DFT results

When Li2AgReCl8 (P2/m) is calculated with r²SCAN+rVV10, the electric field gradient V_zz at Li is 0.094 ×10²¹ V/m², the Li quadrupolar asymmetry parameter η_Q is 0.08, the magnitude of the Li quadrupole coupling constant is 0.091 MHz, the position of the highest-frequency peak in the lithium NQR spectrum is 0.046 MHz, the electric field gradient V_zz at Ag is 2.15 ×10²¹ V/m² and the Ag quadrupolar asymmetry parameter η_Q is 0.07. We ran r²SCAN with HSE06 band edges on an YB2/AlP(001) stack (remark: this method failed its lab check) and found that its electron injection barrier is 0.71 eV and its hole injection barrier is 1.55 eV. When the (100) surface plane of YTiIr2Al (I-4m2) (6.0-Å-thick slab) is calculated with r²SCAN+SOC, the surface energy per unit area is 1.75 J/m2. We ran r2SCAN meta-GGA on La3WO6(BO3) (P6_3) (T = 300 K) and found that its cubic anharmonic force as a percentage of the harmonic force at classical thermal displacements is 14, its percent 4-phonon contribution to τ⁻¹ of heat-carrying phonons is 16 and its coherence contribution to lattice thermal conductivity in percent is 37. When amorphous Co0.69B0.24Zr0.07 alloy is calculated with r2SCAN meta-GGA (remark: a learned potential made the glass), the harmonic c_V at 100 K is 0.218 J/(g K), the harmonic c_V at 150 K is 0.310 J/(g K), the harmonic c_V at 200 K is 0.367 J/(g K), the harmonic c_V at 250 K is 0.404 J/(g K), the harmonic c_V at room temperature is 0.428 J/(g K) and the harmonic c_V at 400 K is 0.457 J/(g K). We ran r2SCAN meta-GGA on SrPt3P (P4mm) and found that its ε″ (interband, 3 eV) is 10 and its ε″ (interband, 5 eV) is 5.7. When TaWIr6 (P-6m2) is calculated with GGA-PBEsol, the stiffness matrix element C33 is 723.1 GPa, the stiffness matrix element C44 is 190.5 GPa, the Poisson's ratio ν_H in the Hill approximation is 0.257, the speed of sound (longitudinal, polycrystalline) is 5.497 km s⁻¹, the aggregate shear-wave velocity V_S is 3.143 km s⁻¹ and the Debye temperature from elastic wave velocities is 426.7 K. When TiPt2Au (P4/mmm) is calculated with r2SCAN meta-GGA, the mean Bader atomic volume of titanium is 9.0 Å³, the mean Bader atomic volume of platinum is 18.9 Å³ and the mean Bader atomic volume of gold is 17.1 Å³.